First-principles data

At the r2SCAN level, monoclinic Pd-Au-Ga compound Pd2AuGa4 [C2/m] shows a Pd 4d PDOS per atom integrated over occupied states of 9.2, an occupied Pd 4d band center relative to the Fermi level of -3.73 eV, an Au 5d PDOS per atom integrated over occupied states of 9.5, an occupied Au 5d band center relative to the Fermi level of -5.15 eV, a Ga 4s PDOS per atom integrated over occupied states of 1.2 and an occupied Ga 4s band center relative to the Fermi level of -6.43 eV.

At the r2SCAN level, monoclinic Zr-Ti-Sn compound Zr3TiSn [P21/c] shows a Zr 4d PDOS per atom integrated over occupied states of 3.2, an occupied Zr 4d band center relative to the Fermi level of -1.41 eV, a Ti 3d PDOS per atom integrated over occupied states of 2.8, an occupied Ti 3d band center relative to the Fermi level of -1.05 eV, a Sn 5s PDOS per atom integrated over occupied states of 1.3 and an occupied Sn 5s band center relative to the Fermi level of -7.93 eV.